Task: estimate the DFT (r2SCAN) result for Ca8MgRh2 [C2/m] (remark: elastically unstable).
Answer: mass per unit volume 2.63 g/cm³

Task: estimate the DFT (r2SCAN) result for Pd3Ge [I4/mcm].
Answer: mass per unit volume 10.9 g/cm³